DFT results

Within mBEEF, hexagonal Zr3RhAl3Ge2 (No. 189) is found to have a conventional cell volume (Z = 1) of 153.0 Å³.
orthorhombic KNiNpS3 (No. 63) was studied in r2SCAN meta-GGA, where its conventional cell volume (24 atoms) equals 567.8 Å³ and its volume per atom equals 23.66 Å³.
Within r2SCAN meta-GGA, Sc2Mg3Tl3 (Pmmm) is found to have a conventional cell volume (Z = 1) of 180.0 Å³.
dolomite calcium magnesium carbonate (No. 148) was studied in r2SCAN meta-GGA, where its conventional cell volume (hexagonal axes, Z = 3) equals 320.7 Å³.
trigonal Zn6S2SeTe3 (No. 156) was studied in Stillinger-Weber (force field), where its conventional cell volume (Z = 1) equals 296.5 Å³.
Within r2SCAN meta-GGA, Ba2CaAlGaP4 (Cm) is found to have a conventional cell volume (Z = 2) of 451.8 Å³ and a volume per atom of 25.10 Å³.
Within r2SCAN+D3(BJ), monoclinic ZnTeSe2 (No. 12) is found to have a conventional cell volume of 187.2 Å³ and a number of formula units Z of 2.
Within PET-OMAD-S (machine-learned potential), CdTe (cadmium telluride) is found to have a conventional cell volume (Z = 4) of 274.1 Å³ and a volume per atom of 34.27 Å³.
tetragonal Cu3PtGa4 (No. 123) was studied in r2SCAN+SOC, where its conventional cell volume (Z = 1) equals 110.8 Å³.
K2AgV2F14 (P21) was studied in r2SCAN+U+rVV10, where its conventional cell volume (Z = 2) equals 543.0 Å³.
Within PET-OMat-S (machine-learned potential), rhombohedral Li2SnWO6 (No. 146) is found to have a conventional cell volume (hexagonal axes) of 325.8 Å³ and a number of formula units Z of 3.
Within EAM (force field), Ta4NiCo (I422) is found to have a conventional cell volume (Z = 2) of 187.0 Å³ and a volume per atom of 15.59 Å³.
Within GGA-PBE, orthorhombic Hg2ZnTe3 (No. 44) is found to have a conventional cell volume of 410.8 Å³ and a number of formula units Z of 2.
trigonal VSi2C2Sn (No. 156) was studied in GGA-PBEsol, where its conventional cell volume equals 82.32 Å³ and its number of formula units Z equals 1.
Within BEEF-vdW, orthorhombic Ta3B4 (No. 71) is found to have a conventional cell volume of 146.0 Å³ and a number of formula units Z of 2.
Within revPBE, alpha-tin is found to have a conventional cell volume of 304.8 Å³ and a number of atoms in the cell of 8.
orthorhombic Cu2Ga6As3PTe4 (No. 42) was studied in HSE06 hybrid DFT, where its conventional cell volume equals 1583 Å³ and its number of atoms in the cell equals 64.
orthorhombic AlBAs2 (No. 24) was studied in GGA-PBEsol, where its conventional cell volume (Z = 8) equals 571.4 Å³.
monoclinic ZrGeSi4N8 (No. 6) was studied in GGA-PBE, where its conventional cell volume equals 167.9 Å³ and its number of atoms in the cell equals 14.
rhombohedral CuSc2InS4 (No. 160) was studied in r2SCAN meta-GGA, where its conventional cell volume (hexagonal axes) equals 491.0 Å³ and its number of atoms in the cell equals 24.
orthorhombic ordered Sn0.25Si0.75O2 (No. 44) was studied in rigid-ion Morse (force field), where its conventional cell volume equals 444.4 Å³, its number of atoms in the cell equals 48 and its volume per atom equals 9.258 Å³.
monoclinic CoCu2Al4 (No. 12) was studied in r2SCAN meta-GGA, where its conventional cell volume equals 185.0 Å³ and its number of atoms in the cell equals 14.
Within PET-MAD-S 1.6 (machine-learned potential), tetragonal Cd3SeTe2 (No. 119) is found to have a conventional cell volume (Z = 2) of 396.6 Å³.
Within GGA-PBE, monoclinic Sn2HfRuO6 (No. 12) is found to have a conventional cell volume of 263.1 Å³, a number of formula units Z of 2 and a volume per atom of 13.16 Å³.